DFT results

1. NiPd4AlP (P4/mmm): DFT-r2SCAN field gradient Vzz (Ni) -2.74 ×10²¹ V/m², field gradient's asymmetry (Ni) 0.00, quadrupole coupling size (Ni) 10.7 MHz, highest NQR line (Ni) 5.37 MHz, field gradient Vzz (Al) -0.68 ×10²¹ V/m², field gradient's asymmetry (Al) 0.00
2. AsPS3 (No. 46): r2SCAN+rVV10 field gradient Vzz (As) -19.4 ×10²¹ V/m², field gradient's asymmetry (As) 0.29, quadrupole coupling size (As) 146 MHz, highest NQR line (As) 74.1 MHz, field gradient Vzz (P) -5.00 ×10²¹ V/m², field gradient's asymmetry (P) 0.78
3. Rh3Pd2Pt4 (No. 12): DFT-r2SCAN field gradient Vzz (Pd) -0.35 ×10²¹ V/m², quadrupole coupling size (Pd) 5.53 MHz, highest NQR line (Pd) 1.66 MHz
4. YZrFe2Ge2C (Cm): DFT-r2SCAN field gradient Vzz (Y) -1.86 ×10²¹ V/m², field gradient's asymmetry (Y) 0.84, field gradient Vzz (Zr) 3.38 ×10²¹ V/m², field gradient's asymmetry (Zr) 1, quadrupole coupling size (Zr) 14.4 MHz, highest NQR line (Zr) 3.81 MHz
5. LiUI4Br2 (No. 12): r2SCAN+rVV10 field gradient Vzz (Li) -0.034 ×10²¹ V/m², field gradient's asymmetry (Li) 0.31, quadrupole coupling size (Li) 0.033 MHz, highest NQR line (Li) 0.017 MHz, field gradient Vzz (I) 16.1 ×10²¹ V/m², field gradient's asymmetry (I) 0.70
6. CsCuZrSeS2 (No. 63): r2SCAN+rVV10 field gradient Vzz (Se) 2.32 ×10²¹ V/m², field gradient's asymmetry (Se) 0.58, field gradient Vzz (S) 3.25 ×10²¹ V/m², field gradient's asymmetry (S) 0.47, quadrupole coupling size (S) 5.45 MHz, highest NQR line (S) 2.83 MHz
7. NaYTe2 (R-3m): r2SCAN+rVV10 field gradient Vzz (Te) -0.28 ×10²¹ V/m², field gradient's asymmetry (Te) 0.00
8. ScAu7Zn5 (No. 44): DFT-r2SCAN field gradient Vzz (Sc) -1.85 ×10²¹ V/m², field gradient's asymmetry (Sc) 0.23, quadrupole coupling size (Sc) 9.83 MHz, highest NQR line (Sc) 2.09 MHz
9. RbTl2PaTe4 (P2/m): r2SCAN+rVV10 field gradient Vzz (Rb) -3.04 ×10²¹ V/m², field gradient's asymmetry (Rb) 0.36, quadrupole coupling size (Rb) 9.81 MHz, highest NQR line (Rb) 5.01 MHz
10. GdMgCu (No. 189): DFT-r2SCAN field gradient Vzz (Gd) 5.50 ×10²¹ V/m², field gradient's asymmetry (Gd) 0.16, quadrupole coupling size (Gd) 169 MHz, highest NQR line (Gd) 84.8 MHz, field gradient Vzz (Mg) -0.38 ×10²¹ V/m², field gradient's asymmetry (Mg) 0.42
11. Pb5Cu(SeO3)4Cl4 (C2/c): DFT-r2SCAN field gradient Vzz (Cu) -17.2 ×10²¹ V/m², field gradient's asymmetry (Cu) 0.13, quadrupole coupling size (Cu) 91.5 MHz, highest NQR line (Cu) 45.9 MHz
12. La2Rh3Sn (No. 166): DFT-r2SCAN field gradient Vzz (Sn) -6.43 ×10²¹ V/m², field gradient's asymmetry (Sn) 0.00
13. Ti4Cu2Ga5 (No. 10): DFT-r2SCAN field gradient Vzz (Cu) -3.00 ×10²¹ V/m², field gradient's asymmetry (Cu) 0.83, quadrupole coupling size (Cu) 16.0 MHz, highest NQR line (Cu) 8.86 MHz
14. Cu2ZnGeTe3S (No. 8): r2SCAN+rVV10 field gradient Vzz (Cu) -1.95 ×10²¹ V/m², field gradient's asymmetry (Cu) 0.35, quadrupole coupling size (Cu) 10.4 MHz, highest NQR line (Cu) 5.28 MHz, field gradient Vzz (Zn) 1.61 ×10²¹ V/m², field gradient's asymmetry (Zn) 0.48
15. Cu(BF4)2 (No. 12): r2SCAN+U+rVV10 field gradient Vzz (Cu) 27.3 ×10²¹ V/m², field gradient's asymmetry (Cu) 0.43, quadrupole coupling size (Cu) 145 MHz, highest NQR line (Cu) 74.6 MHz, field gradient Vzz (B) -0.89 ×10²¹ V/m², field gradient's asymmetry (B) 0.74
16. SrMgAsF (No. 129): DFT-r2SCAN field gradient Vzz (F) -0.39 ×10²¹ V/m², field gradient's asymmetry (F) 0.00